Within r2SCAN+SOC, zircon-type ZrSiO4 is found to have a valence spin splitting of 0.00 meV, a valence spin splitting coefficient α of 0.00 eV Å, a conduction spin splitting of 0.00 meV and a conduction spin splitting coefficient α of 0.00 eV Å.
Within r2SCAN+SOC, La2ZrN2Se2 (space group I4/mmm) is found to have a valence spin splitting of 0.00 meV, a valence spin splitting coefficient α of 0.00 eV Å, a conduction spin splitting of 0.00 meV and a conduction spin splitting coefficient α of 0.00 eV Å.